Calculated properties

MoPdSi (space group Pnma) was studied in HSE03, where its unit-cell volume (Z = 4) equals 169.3 Å³.
Within DFT-r2SCAN, tetragonal La₂Pd₃AgZn₄ (space group P4̄m2, #115) is found to have a unit-cell volume of 196.6 Å³ and a number of formula units Z of 1.
hexagonal CaAuP (space group P6₃/mmc, #194) was studied in DFT-r2SCAN, where its unit-cell volume (Z = 2) equals 124.8 Å³.
trigonal YAlWS₆ (space group P312, #149) was studied in DFT-r2SCAN, where its unit-cell volume equals 193.0 Å³, its number of atoms in the cell equals 9 and its volume per atom equals 21.45 Å³.
Within DFT-r2SCAN, Mn2Co3Si2 (space group Immm) is found to have a unit-cell volume (Z = 2) of 168.3 Å³.
Within PET-OMat-S+D3(BJ) (machine-learned potential), ZnSe (space group Cmc21) is found to have a unit-cell volume (Z = 4) of 181.5 Å³.
rhombohedral mercury oxide (space group R3m, #160) was studied in vdW-DF2 (remark: doubtful: it relaxed to a cell whose proportions differ from the given one's by over 8%), where its unit-cell volume (hexagonal axes) equals 358.5 Å³ and its number of atoms in the cell equals 18.
Within PET-OMat-S (machine-learned potential), Sn5SiC2 (space group R3m) is found to have a unit-cell volume (hexagonal axes) of 542.9 Å³ and a number of formula units Z of 3.
Within r2SCAN+rVV10, tetragonal KTlIn₂Se₄ (space group I422, #97) is found to have a unit-cell volume of 444.3 Å³, a number of formula units Z of 2 and a volume per atom of 27.77 Å³.
orthorhombic In₄NAs₃ (space group Pmm2, #25) was studied in HSE03+SOC, where its unit-cell volume (Z = 1) equals 197.2 Å³ and its volume per atom equals 24.66 Å³.
Within MEAM (force field), gamma′-TiCo₃ is found to have a unit-cell volume of 46.85 Å³, a number of formula units Z of 1 and a volume per atom of 11.71 Å³.
tetragonal In₂GaPAs₂ (space group I4̄m2, #119) was studied in DFT (LDA), where its unit-cell volume (Z = 2) equals 295.6 Å³.